Calculated properties

Crystal; Space group; System; Functional; Remark; Result
LaNi4Zn2; I4/mmm; -; r²SCAN; -; "Im ε_inter at ħω = 0.5 eV 69; Im ε_inter at ħω = 0.75 eV 46; Im ε_inter at ħω = 1 eV 52; Im ε_inter at ħω = 1.25 eV 46; Im ε_inter at ħω = 1.5 eV 34; Im ε_inter at ħω = 2 eV 20"
LaCoSb2; P4/nmm; -; r²SCAN; -; calculated E_gap 0.00 eV
La3ZnO6; Cmc21; -; r²SCAN; -; "La 5d orbital occupancy per atom 1.1; centroid of the occupied La 5d PDOS (EF = 0) -1.92 eV; La 4f orbital occupancy per atom 0.2; centroid of the occupied La 4f PDOS (EF = 0) -1.01 eV; Zn 3d orbital occupancy per atom 9.9; centroid of the occupied Zn 3d PDOS (EF = 0) -4.91 eV"
BaNdAuSe2S; Cmcm; -; HSE; 4f levels left out; "calculated smallest valence-to-conduction band separation at the same k-point 2.20 eV; calculated Eg^SOC 1.86 eV; calculated minimum direct band gap with spin-orbit coupling 2.16 eV"
SrGaGeH; P3m1; at 600 K; r²SCAN; -; "lattice heat conductivity 4.0 W/m-K; monoisotopic lattice thermal conductivity 4.0 W/m-K; lattice thermal conductivity of a polycrystal with 100 nm grains 3.3 W/m-K; lattice thermal diffusivity 2.0 mm²/s; isochoric heat capacity per unit volume 1.95 MJ/(m³ K)"
CaLaTe2; P63/mmc; -; r²SCAN+rVV10; -; "absorption cross section per particle volume (C_abs/V) for a small sphere immersed in water, 400 to 700 nm 6.8 μm²/μm³; absorption cross section per particle volume (C_abs/V) for a small sphere immersed in water, 700 to 1350 nm 8.6 μm²/μm³"
rock-salt AlN; -; N_{Al} center; DD-RSH-CAM; -; "(3−/2−) defect level above the top of the valence band 3.27 eV; (3−/2−) defect level below the bottom of the conduction band 3.51 eV; (4−/3−) defect level above the top of the valence band 4.61 eV; (4−/3−) defect level below the bottom of the conduction band 2.17 eV"
P-3m1 PtSe2(0001) on Fd-3m LaPt2(111); -; -; r²SCAN+rVV10; -; "minimum distance across the interface d_min 2.32 Å; work function of PtSe2 minus that of LaPt2 1.04 eV"